compound, space group, method, cell volume V (12 atoms) [Å³]
Nb₂MoVS₈, Pmm2, rVV10, 231.0